First-principles data

Formula; Space group; Theory; Result
Y16Mo15O48Te; P-1; HSE06; "volume of the conventional unit cell 979.2 Å³; number of formula units Z 1; volume per atom 12.24 Å³"
HfAgSiAs; P4/nmm; r2SCAN; "volume of the conventional unit cell 141.5 Å³; number of formula units Z 2; volume per atom 17.69 Å³"
SrAl2Si2; P-3m1; r2SCAN; "volume of the conventional unit cell (5 atoms) 113.0 Å³; volume per atom 22.59 Å³"
RbAgTiF6; P312; r2SCAN; volume of the conventional unit cell (9 atoms) 168.6 Å³
Pu2O5; C2/c; r2SCAN; "volume of the conventional unit cell 447.7 Å³; number of formula units Z 4"
cubic zinc peroxide; -; HSE06; volume of the conventional unit cell (Z = 4) 117.3 Å³
LaAlSiO5; C2/c; PBEsol; "volume of the conventional unit cell (32 atoms) 364.5 Å³; volume per atom 11.39 Å³"
Ga4PAs2Sb; I-4; HSE06; "volume of the conventional unit cell 377.2 Å³; number of formula units Z 2; volume per atom 23.58 Å³"
Fe3Ge; Pm-3m; LDA; "volume of the conventional unit cell 44.52 Å³; number of formula units Z 1; volume per atom 11.13 Å³"
AgAu5In2; Pmm2; MACE-MPA-0 (machine-learned potential); "volume of the conventional unit cell 151.6 Å³; number of formula units Z 1; volume per atom 18.95 Å³"
YNiHgSn2; I-4m2; HISS; volume of the conventional unit cell (Z = 2) 220.8 Å³
CaIn5O8; F-43m; r2SCAN; "volume of the conventional unit cell (56 atoms) 798.0 Å³; volume per atom 14.25 Å³"